Calculated properties

B1 Ba4 H2 N3 [R-3m], temperature: 300 by self-consistent phonons (a learned potential corrected by r2SCAN, on DFT's structure as the potential relaxed it when warm) -> lattice vibrational entropy at T = 300 K (SCPH, ML force field corrected to r2SCAN) 287 J/(mol K), SCPH stabilisation temperature with a machine-learned force field corrected to the r2SCAN level 0.0 K
Al1 F6 Tl1 [P4_122], temperature: 300 by self-consistent phonons (a learned potential corrected by r2SCAN, on DFT's structure as the potential relaxed it when warm) -> lattice vibrational entropy at T = 300 K (SCPH, ML force field corrected to r2SCAN) 193.6 J/(mol K), anharmonicity measure σ^A at 300 K without zero-point motion (SCPH, r2SCAN-corrected potential) 0.28